formula & space group & functional & remark & result \\
\hline
NiMn15O32 & R-3m & r2SCAN+U & - & volume per atom 10.9 Å3/atom \\
crystalline NbW/a-HfO$_{2}$ & - & r2SCAN with HSE06 band edges & a learned potential made the glass; doubtful & hole injection barrier 4.001 eV \\
Mn2NiSb6 & P-31m & r2SCAN & - & calculated band gap in the presence of spin-orbit coupling 0.00 eV \\
Ba$_{2}$CuAuAs$_{2}$ & P$\bar{6}$m2 & r2SCAN+rVV10 & - & NN Au–As separation 2.57 Å; NN Cu–As separation 2.57 Å; NN Ba–Cu separation 3.41 Å \\